When TaRuAl (I4mm, tetragonal) (at the lattice parameters of MoRuAl) is calculated with PBEsol+DMFT, the electronic specific heat coefficient is 5.478 mJ/(mol K²).
When Sc2MgHfN (P4/mmm) is calculated with r²SCAN, the energy above hull (E_hull) is 55 meV per atom, the atomisation energy per atom is 5.02 eV per atom, the total DOS at the Fermi energy is 0.40 per eV per atom, the unrenormalised electronic heat capacity coefficient is 4.70 mJ/(mol K²), the density is 5.66 g cm⁻³ and the ΔHf (incl. SOC) is -0.840 eV per atom.
We ran r²SCAN on Er2O2S (P-3m1) and found that its isochoric heat capacity CV at T = 50 K is 20.5 J/(mol K), its isochoric heat capacity CV at T = 100 K is 51.0 J/(mol K), its isochoric heat capacity CV at T = 200 K is 88.5 J/(mol K), its isochoric heat capacity CV at T = 298 K is 104.5 J/(mol K), its isochoric heat capacity CV at T = 600 K is 119.0 J/(mol K) and its isochoric heat capacity CV at T = 1000 K is 122.5 J/(mol K).
We ran r2SCAN+rVV10 on glassy GeTeS (atomic ratio Ge:Te:S = 9:84:7) (remark: a learned potential made the glass) and found that its vibrational entropy S_vib at room temperature is 5.93 k_B per atom and its ZPE is 19.3 meV per atom.
We ran r²SCAN on Sc2Ru3Sn5 (I-43m, cubic) and found that its energy above hull (E_hull) is 36 meV per atom, its atomisation energy per atom is 4.74 eV per atom, its total DOS at the Fermi energy is 0.47 per eV per atom, its unrenormalised electronic heat capacity coefficient is 11.0 mJ/(mol K²), its density is 8.09 g cm⁻³ and its ΔHf (incl. SOC) is -0.412 eV per atom.
We ran r²SCAN on Sr2CeBiO6 (P21/c, monoclinic) and found that its energy above hull (E_hull) is 50 meV per atom, its atomisation energy per atom is 5.37 eV per atom, its total DOS at the Fermi energy is 0.41 per eV per atom, its unrenormalised electronic heat capacity coefficient is 9.7 mJ/(mol K²), its density is 6.54 g cm⁻³ and its ΔHf (incl. SOC) is -2.630 eV per atom.
We ran r²SCAN on Ir2SnSi2 (I4/mmm, tetragonal) and found that its energy above hull (E_hull) is 124 meV per atom, its atomisation energy per atom is 5.83 eV per atom, its total DOS at the Fermi energy is 0.34 per eV per atom, its unrenormalised electronic heat capacity coefficient is 4.00 mJ/(mol K²), its density is 11.36 g cm⁻³ and its ΔHf (incl. SOC) is -0.442 eV per atom.
We ran PBEsol+DMFT on TiMn2Ga (P4/mmm, tetragonal) and found that its electronic specific heat coefficient is 66.92 mJ/(mol K²).
When Zr2Co3Zn (R-3m, rhombohedral) is calculated with r²SCAN, the energy above hull (E_hull) is 62 meV per atom, the atomisation energy per atom is 4.72 eV per atom, the total DOS at the Fermi energy is 1.00 per eV per atom, the unrenormalised electronic heat capacity coefficient is 14.10 mJ/(mol K²) and the density is 7.98 g cm⁻³.
When CoCu11 (C2/m, monoclinic) (+1.5% (010) biaxial strain) is calculated with PBEsol+DMFT, the electronic specific heat coefficient is 50.57 mJ/(mol K²).
We ran r²SCAN on HfV2H4 (I41/a, tetragonal) and found that its energy above hull (E_hull) is 38 meV per atom, its atomisation energy per atom is 3.93 eV per atom, its total DOS at the Fermi energy is 0.44 per eV per atom, its unrenormalised electronic heat capacity coefficient is 7.21 mJ/(mol K²), its density is 8.33 g cm⁻³ and its ΔHf (incl. SOC) is -0.350 eV per atom.
We ran PBEsol+DMFT on NbNiB (P-62m) and found that its electronic specific heat coefficient is 2.028 mJ/(mol K²).
When Cs2GeSe4 (C2/m, monoclinic) is calculated with r2SCAN+rVV10, the phonon entropy at 50 K is 75.6 J/(mol K), the phonon entropy at 100 K is 156.1 J/(mol K), the phonon entropy at 200 K is 260.4 J/(mol K), the phonon entropy at 298 K is 326.2 J/(mol K), the phonon entropy at 600 K is 445.2 J/(mol K) and the phonon entropy at 1000 K is 534.1 J/(mol K).
When CuGa3As2Se2 (P-4m2, tetragonal) is calculated with GGA-PBEsol, the lowest ω_opt(Γ) (< 0 if imaginary) is 58.23 cm⁻¹, the coefficient of linear expansion at room temperature averaged over the three principal axes is 7.469 ppm/K, the mode-averaged Grüneisen parameter at room temperature is 0.875, the molar heat capacity at constant pressure and 300 K is 188.72 J/(mol K) and the S_298.15 is 277.84 J/(mol K).
When CoRh3Ir4 (C2/m, monoclinic) is calculated with r²SCAN, the energy above hull (E_hull) is 20 meV per atom, the atomisation energy per atom is 6.20 eV per atom, the total DOS at the Fermi energy is 1.01 per eV per atom, the unrenormalised electronic heat capacity coefficient is 18.96 mJ/(mol K²), the density is 17.22 g cm⁻³ and the ΔHf (incl. SOC) is -0.018 eV per atom.
When Y3Pd4Al7 (C2/m, monoclinic) is calculated with r²SCAN, the energy above hull (E_hull) is 30 meV per atom, the atomisation energy per atom is 4.69 eV per atom, the total DOS at the Fermi energy is 0.47 per eV per atom, the unrenormalised electronic heat capacity coefficient is 15.5 mJ/(mol K²) and the density is 5.71 g cm⁻³.